Simulation summary

With DFT (r2SCAN), we obtain for YMnAl in Pnma a plasma frequency of 1.85 eV, a rms Fermi velocity of 2.92 ×10⁵ m/s, a resistivity times mean free path of 45.2 ×10⁻¹⁶ Ω m², a lowest plasma frequency of 1.70 eV, a highest plasma frequency of 1.94 eV and a resistivity times mean free path along best axis of 39.9 ×10⁻¹⁶ Ω m².